Calculated properties

Formula & Space group & Method & Single-layer strain on separation from the parent crystal [%] & Center-to-center distance between adjacent layers in the bulk [Å] & Minimum interatomic separation between neighbouring layers [Å] \\
\hline
Ta3SiTe6 & Pnma & r2SCAN+rVV10 & 0.0 & 7.11 & 3.95 \\
monoclinic CoS & C2/m, #12 & r2SCAN+rVV10 & 0.0 & 5.90 & 3.64 \\
trigonal Ta₂NiS₄ & P-3m1, #164 & r2SCAN+rVV10 & 0.0 & 11.99 & 3.55 \\